DFT results

formula & space group & system & method & lowest zone-center optical phonon frequency (negative if imaginary) [cm^-1] \\
\hline
monoclinic SrPb5Te6 & C2/m, #12 & at a pressure of 3 GPa & DFT (PBEsol) & 33.49 \\
trigonal Na2Se & P-3m1, #164 & - & vdW-DF-cx & 70.96 \\
Nb2SSe3 & P3m1 & - & rVV10 & 26.70 \\
In3Al2P2Sb3 & R3m & +3% biaxial strain in the (0001) plane & DFT (PBEsol) & 29.71 \\
TiGa2Al3 & P-4m2 & - & HISS & 93.27 \\
triclinic AgAuN4Te2 & P-1, #2 & +1.5% uniaxial deformation along [010], cell otherwise fixed & r2SCAN+D3(BJ) & 36.16 \\
orthorhombic InGaPSb & Pmm2, #25 & - & DFT (PBEsol) & 28.70 \\
rhombohedral Pb2MgSnTe4 & R3m, #160 & ε_biax = -2% in the (11-20) plane & DFT (PBEsol) & 43.97 \\
hexagonal SiGe & P-6m2, #187 & - & HSE06 hybrid DFT & 67.17 \\
orthorhombic YSeI & Pmmn, #59 & in the YSI lattice & rVV10 & 36.78 \\
hexagonal Ga2TeSe & P-6m2, #187 & - & rVV10 & 19.81 \\
tetragonal BiAsO4 & I4_1/a, #88 & - & DFT-LDA & 85.98 \\